{"formula": "lithium iron bromide LiFeBr4", "sg": "#82", "xc": "PBEsol", "incompressibility [GPa]": 6}
{"formula": "intermetallic Hf2Pt12AlGa", "sg": "#139", "xc": "SevenNet-l3i5 (machine-learned potential)", "incompressibility [GPa]": 214}
{"formula": "lead silicide Pb2Si", "sg": "#119", "xc": "PET-OMat-S (machine-learned potential)", "incompressibility [GPa]": 36}
{"formula": "Pd2GaVO4", "sg": "R-3m", "xc": "r²SCAN", "incompressibility [GPa]": 185}
{"formula": "terbium antimonide Tb5Sb3", "sg": "#193", "xc": "r2SCAN+rVV10", "incompressibility [GPa]": 74}
{"formula": "intermetallic Ti3VNi2", "sg": "#51", "xc": "r²SCAN", "incompressibility [GPa]": 146}
{"formula": "CaY3Mg4", "sg": "P4/mmm", "xc": "r²SCAN", "incompressibility [GPa]": 40}
{"formula": "gallium tin niobium oxide GaSnNbO6", "sg": "#82", "xc": "r²SCAN", "incompressibility [GPa]": 206}
{"formula": "SeTe2Zn3", "sg": "#71", "xc": "SevenNet-l3i5 (machine-learned potential)", "incompressibility [GPa]": 57}
{"formula": "CCl3Gd3", "sg": "#214", "xc": "r²SCAN", "incompressibility [GPa]": 53}
{"formula": "magnesium gallium arsenide MgGa2As2", "sg": "#166", "xc": "r²SCAN", "incompressibility [GPa]": 66}
{"formula": "intermetallic Ta3W2V", "sg": "#123", "xc": "SevenNet-l3i5 (machine-learned potential)", "incompressibility [GPa]": 235}
{"formula": "hafnium platinum germanide HfPt5Ge", "sg": "#123", "xc": "r²SCAN", "incompressibility [GPa]": 225}
{"formula": "actinium(III) bromide", "sg": "#176", "xc": "r2SCAN+rVV10", "incompressibility [GPa]": 30}
{"formula": "magnesium nickel manganese oxide Mg3Ni3MnO8", "sg": "#166", "xc": "r2SCAN+U", "incompressibility [GPa]": 168}
{"formula": "V5MoSb2", "sg": "P-4m2", "xc": "r²SCAN", "incompressibility [GPa]": 196}
{"formula": "BaLa2Cr2O7", "sg": "I4/mmm", "xc": "r2SCAN+U", "incompressibility [GPa]": 165}
{"formula": "Rh2VGe", "sg": "I4/mmm", "xc": "r²SCAN", "incompressibility [GPa]": 226}
{"formula": "intermetallic SrCaAu2In4", "sg": "#38", "xc": "r²SCAN", "incompressibility [GPa]": 59}
{"formula": "calcium cobalt nickel germanide CaCoNiGe2", "sg": "#119", "xc": "r²SCAN", "incompressibility [GPa]": 94}
{"formula": "Y2Ir2In", "sg": "Immm", "xc": "PBEsol", "incompressibility [GPa]": 125}
{"formula": "B4Ni3O10Zn", "sg": "#1", "xc": "r2SCAN+U", "incompressibility [GPa]": 147}
{"formula": "intermetallic CaAgSn2", "sg": "#129", "case": "fixed CaAgBi2 cell", "xc": "r²SCAN", "incompressibility [GPa]": 27}
{"formula": "indium aluminum antimonide InAl4Sb5", "sg": "#44", "xc": "r2SCAN+rVV10", "incompressibility [GPa]": 55}
{"formula": "CNTa4", "sg": "#164", "xc": "r²SCAN", "incompressibility [GPa]": 281}
{"formula": "Na2SiP2", "sg": "Ibam", "xc": "r²SCAN", "incompressibility [GPa]": 35}
{"formula": "CrRu5", "sg": "Cmmm", "xc": "MACE-MPA-0 (machine-learned potential)", "incompressibility [GPa]": 292}
{"formula": "Ba4BiI5", "sg": "Immm", "xc": "r2SCAN+rVV10", "incompressibility [GPa]": 19}
{"formula": "intermetallic LaYMg2", "sg": "#225", "xc": "r²SCAN", "incompressibility [GPa]": 38}
{"formula": "elemental phosphorus", "sg": "#164", "xc": "r2SCAN+rVV10", "incompressibility [GPa]": 34, "measured": "P (black, Cmce): bulk modulus 30.4 GPa (298 K, isothermal)"}
{"formula": "titanium vanadium silicide TiVSi", "sg": "#62", "xc": "r²SCAN", "incompressibility [GPa]": 172}
{"formula": "intermetallic Mg6Ir2Pt", "sg": "#164", "xc": "r²SCAN", "incompressibility [GPa]": 96}